{"compound": "Fr2PtSb", "space_group": "Amm2", "method": "r2SCAN+rVV10", "density of states at the Fermi level [per eV per atom]": 0.27}
{"compound": "hodgkinsonite (Zn2MnSiO4(OH)2)", "method": "r2SCAN+U", "nearest-neighbour H–O distance [Å]": 0.97, "nearest-neighbour Si–O distance [Å]": 1.63, "nearest-neighbour Zn–O distance [Å]": 1.93, "nearest-neighbour Mn–O distance [Å]": 2.17}
{"compound": "SrTi(BO3)2", "space_group": "R-3", "method": "r2SCAN", "modulus of rigidity (G) [GPa]": 54.2, "E [GPa]": 141, "Poisson's ratio": 0.30, "ρ [g/cm³]": 3.73, "B [GPa]": 108, "universal anisotropy index (5G_V/G_R + K_V/K_R − 6)": 2.8}
{"compound": "CaGa2As2", "space_group": "P63/mmc", "system": "S on As's site, in the growth that favours it most", "method": "r2SCAN with HSE06 band edges", "formation energy with the Fermi level at midgap [eV]": 2.10}
{"compound": "ZrSnO4", "space_group": "I41/a", "method": "r2SCAN", "energy separation between the two highest valence bands [eV]": 0.00}
{"compound": "Sc6Pd5Si", "space_group": "Cmmm", "method": "r2SCAN", "nearest-neighbour Sc–Pd distance [Å]": 2.85, "nearest-neighbour Sc–Si distance [Å]": 2.86}
{"compound": "Pd3Ge4", "space_group": "R-3m", "method": "r2SCAN", "mean E_vac for a set of vacancies [eV]": 0.40}
{"compound": "Sr3Cu4Si2", "space_group": "C2/m", "method": "r2SCAN", "Sr 4d PDOS at E_F (states/eV/Sr atom)": 0.56, "Cu 3d PDOS at E_F (states/eV/Cu atom)": 0.088, "Si 3p PDOS at E_F (states/eV/Si atom)": 0.34}
{"compound": "ordered Sn0.75Ge0.25S0.25Se1.75", "space_group": "P3m1", "system": "Br_Se (site 6 of 7), substituted fraction x = 1/21", "method": "r2SCAN+D3(BJ)", "a-axis length [Å]": 3.756, "cell parameter along the c axis [Å]": 24.75, "average distance from the impurity site to the 3 nearest atoms [Å]": 2.886, "change in cell volume per atom [%]": 0.661}
{"compound": "Mg4ZnO5", "space_group": "R3m", "method": "PBEsol", "remark": "without LO-TO splitting", "maximum zone-center phonon frequency (no LO-TO splitting) [cm-1]": 655}
{"compound": "BiSc2Se5", "space_group": "C2/m", "method": "r2SCAN+rVV10", "cell volume per atom [Å^3/atom]": 26.1}
{"compound": "ZnCoF6", "space_group": "P-31c", "method": "r2SCAN+U", "Co quadrupolar coupling constant C_Q (absolute value) [MHz]": 143, "highest pure quadrupole resonance frequency of cobalt [MHz]": 30.6, "F-site V_zz [×10²¹ V/m²]": 20.0, "fluorine electric field gradient (EFG) asymmetry parameter": 0.13}
{"compound": "amorphous Si69Ti13B11Al7 oxide", "method": "r2SCAN+rVV10", "remark": "a learned potential made the glass; this method failed its lab check; its conductivities tend to be low", "κ_AF(100 K) [W m-1 K-1]": 0.434, "κ_AF(150 K) [W m-1 K-1]": 0.598, "κ_AF(200 K) [W m-1 K-1]": 0.712, "κ_AF(250 K) [W m-1 K-1]": 0.795, "κ_AF(400 K) [W m-1 K-1]": 0.945, "κ_AF(500 K) [W m-1 K-1]": 1.00}
{"compound": "Ag2CdSiS3Te", "space_group": "Cm", "method": "PBEsol", "lowest ω_opt(Γ) (< 0 if imaginary) [cm-1]": 35.46}
{"compound": "ordered Mg0.5Zn0.5Se", "space_group": "P-4m2", "system": "Fe_Mg", "method": "r2SCAN+rVV10 with HSE06 band edges", "(0/+) donor level above the valence band [eV]": 1.06, "(0/+) donor level below the conduction band [eV]": 1.88, "(-/0) acceptor level above the valence band [eV]": 2.88, "(-/0) acceptor level below the conduction band [eV]": 0.06}
{"compound": "CaMg5Bi3", "space_group": "P312", "method": "r2SCAN", "magnetization M [μ_B/atom]": 0.00}